{"compound": "NiLaAs₂", "space_group": "Cmcm", "method": "r2SCAN meta-GGA", "electric field gradient (EFG) V_zz at lanthanum nuclei [×10²¹ V/m²]": 5.18, "electric field gradient asymmetry η at the lanthanum nucleus": 0.33, "size of the La NMR quadrupolar coupling C_Q [MHz]": 25.8, "highest zero-field quadrupole resonance frequency of the La nuclei [MHz]": 5.46, "electric field gradient (EFG) V_zz at nickel nuclei [×10²¹ V/m²]": 2.22, "electric field gradient asymmetry η at the nickel nucleus": 0.35}
{"compound": "Pd₃SrP", "space_group": "P4mm", "method": "r2SCAN meta-GGA", "electric field gradient (EFG) V_zz at strontium nuclei [×10²¹ V/m²]": -0.76, "electric field gradient asymmetry η at the strontium nucleus": 0.00, "size of the Sr NMR quadrupolar coupling C_Q [MHz]": 5.59, "highest zero-field quadrupole resonance frequency of the Sr nuclei [MHz]": 0.931, "electric field gradient (EFG) V_zz at phosphorus nuclei [×10²¹ V/m²]": -1.39, "electric field gradient asymmetry η at the phosphorus nucleus": 0.00}
{"compound": "NiSr₂N₂", "space_group": "I4/mmm", "method": "r2SCAN meta-GGA", "electric field gradient (EFG) V_zz at strontium nuclei [×10²¹ V/m²]": 7.02, "electric field gradient asymmetry η at the strontium nucleus": 0.10, "size of the Sr NMR quadrupolar coupling C_Q [MHz]": 51.8, "highest zero-field quadrupole resonance frequency of the Sr nuclei [MHz]": 8.62, "electric field gradient (EFG) V_zz at nickel nuclei [×10²¹ V/m²]": -2.69, "electric field gradient asymmetry η at the nickel nucleus": 0.13}
{"compound": "SrRh2Zn2B", "space_group": "P4/mmm", "method": "r2SCAN meta-GGA", "electric field gradient (EFG) V_zz at zinc nuclei [×10²¹ V/m²]": -5.60, "electric field gradient asymmetry η at the zinc nucleus": 0.00, "size of the Zn NMR quadrupolar coupling C_Q [MHz]": 16.5, "highest zero-field quadrupole resonance frequency of the Zn nuclei [MHz]": 4.95, "electric field gradient (EFG) V_zz at boron nuclei [×10²¹ V/m²]": 1.74, "electric field gradient asymmetry η at the boron nucleus": 0.00}
{"compound": "Au₂La₆N", "space_group": "P2₁/c", "method": "r2SCAN meta-GGA", "electric field gradient (EFG) V_zz at nitrogen nuclei [×10²¹ V/m²]": 0.56, "electric field gradient asymmetry η at the nitrogen nucleus": 0.23, "size of the N NMR quadrupolar coupling C_Q [MHz]": 0.279, "highest zero-field quadrupole resonance frequency of the N nuclei [MHz]": 0.226}
{"compound": "Ta12Cr", "space_group": "R-3m", "method": "r2SCAN meta-GGA", "electric field gradient (EFG) V_zz at chromium nuclei [×10²¹ V/m²]": -1.46, "electric field gradient asymmetry η at the chromium nucleus": 0.00, "size of the Cr NMR quadrupolar coupling C_Q [MHz]": 5.31, "highest zero-field quadrupole resonance frequency of the Cr nuclei [MHz]": 2.65}
{"compound": "CuLi₂Cl₄", "space_group": "C2/m", "method": "r²SCAN+U", "electric field gradient (EFG) V_zz at lithium nuclei [×10²¹ V/m²]": 0.059, "electric field gradient asymmetry η at the lithium nucleus": 0.79, "size of the Li NMR quadrupolar coupling C_Q [MHz]": 0.057, "highest zero-field quadrupole resonance frequency of the Li nuclei [MHz]": 0.031, "electric field gradient (EFG) V_zz at copper nuclei [×10²¹ V/m²]": -15.6, "electric field gradient asymmetry η at the copper nucleus": 0.09}
{"compound": "ZnNi₁₄Ti", "space_group": "P4/mmm", "method": "r2SCAN meta-GGA", "electric field gradient (EFG) V_zz at titanium nuclei [×10²¹ V/m²]": -1.35, "electric field gradient asymmetry η at the titanium nucleus": 0.00, "size of the Ti NMR quadrupolar coupling C_Q [MHz]": 8.05, "highest zero-field quadrupole resonance frequency of the Ti nuclei [MHz]": 1.73, "electric field gradient (EFG) V_zz at zinc nuclei [×10²¹ V/m²]": 0.20, "electric field gradient asymmetry η at the zinc nucleus": 0.00}